First-principles data

Compound  Symmetry  Functional  Remark  Result
CuZr  Cmcm  EAM (force field)  doubtful: it relaxed to a cell whose proportions differ from the given one's by over 8%  conventional cell volume (8 atoms) 145.5 Å³
In₂SbAs  P-4m2  PET-MAD-S 1.6 (machine-learned potential)  -  conventional cell volume 126.2 Å³; number of formula units Z 1